DFT results

- CoRh₅V₆ (Immm): r²SCAN E_above_hull 54 meV/atom, atomization energy per atom 5.34 eV/atom, N(E_F) 0.94 per eV per atom, γ_bare 26.6 mJ/(mol K²), density ρ 9.19 g/cc
- Al₂GaZr (I4/mmm): GGA-PBEsol lowest q = 0 optical phonon frequency ν_opt (minus sign if imaginary) 78.15 cm⁻¹, α_V/3 (300 K) 10.29 ppm/°C, basal-plane linear expansion coefficient α_⊥ at room temperature 10.14 ppm/°C, linear expansion coefficient α_∥c at room temperature 10.58 ppm/°C, Grüneisen constant γ at room temperature 1.523, heat capacity C_p at room temperature 93.76 J/(mol K)
- GeIn₃O₆ (Cmc2₁): r²SCAN vibrational entropy at 50 K 19 J/(mol K), vibrational entropy at 100 K 64 J/(mol K), vibrational entropy at 200 K 156 J/(mol K), vibrational entropy at 298 K 231 J/(mol K), vibrational entropy at 600 K 386 J/(mol K), vibrational entropy at 1000 K 509 J/(mol K)
- Cu₇In₃ co-doped with Ag (6 of 28 Cu sites) and Pb (5 of 12 In sites): r²SCAN (remark: it fails the test of stability) relative formation volume -6.85 %, heat of formation (ΔH_form) 0.0641 eV/atom, E_hull (compound itself excluded from the hull) 0.0899 eV/atom